Within DFT (r2SCAN), the Sr-Ca-Ir compound Sr$_4$Ca$_3$Ir$_2$ in C2/m is found to have an average partial charge on strontium by Bader partitioning of 0.92 e, an average partial charge on calcium by Bader partitioning of 0.69 e and an average partial charge on iridium by Bader partitioning of -2.87 e.
Within r²SCAN + SOC, yttrium palladium bromide (Y$_6$PdBr$_{10}$) in P-1 (remark: The undoped crystal's own electrons and holes change the coefficient by 10 μV/K or more up to 10¹⁹ per cm³ at 600 K and up to 10²⁰ at 900 K, and the second set's often at heavier doping and lower temperature too. Those values, of which some even have their sign reversed, hang on the gap, and on giving electrons and holes the same relaxation time. r2SCAN usually makes a gap too narrow. HSE06 gives these bands a gap of 0.72 eV) is found to have a smallest eigenvalue of the σ/τ tensor at zero doping and 300 K of 0.00025 ×10¹⁸ per Ω m s, a smallest eigenvalue of the σ/τ tensor at zero doping and 600 K of 0.060 ×10¹⁸ per Ω m s and a smallest eigenvalue of the σ/τ tensor at zero doping and 900 K of 0.44 ×10¹⁸ per Ω m s.
Within hybrid DFT (HSE06), strontium technetium fluoride (SrTcF$_6$) in R-3m is found to have a calculated E$_{gap}$ of 4.31 eV.
Within DFT (r2SCAN), the Ca-Ag-Ga compound Ca$_2$Ag$_2$Ga in Immm is found to have a volume per atom of 23.6 Å^3/atom.